Computed values

r2SCAN with spin–orbit coupling predicts that electrons in LuSBr (Pmmn) has a highest power factor over relaxation time (with a coefficient of at least 100 microvolt per K, 300 K) of 16 ×10¹⁰ W/(m K² s).

PBEsol predicts that a (0001) slab of radium actinium sulfide (RaAcS2) (R-3m) has a work function of 2.46 eV.